1. Ag5AuCd4 (P-1): r2SCAN with the coupling to phonons electronic specific heat coefficient γ calculated with r2SCAN 8.21 mJ/(mol K²)
2. HfZr5N3 (Cmmm): r2SCAN with the coupling to phonons electronic specific heat coefficient γ calculated with r2SCAN 12.70 mJ/(mol K²)
3. Pd5Te (C2/m): r2SCAN with the coupling to phonons electronic specific heat coefficient γ calculated with r2SCAN 9.65 mJ/(mol K²)
4. La2Te (I4/mmm): r2SCAN with the coupling to phonons electronic specific heat coefficient γ calculated with r2SCAN 10.16 mJ/(mol K²)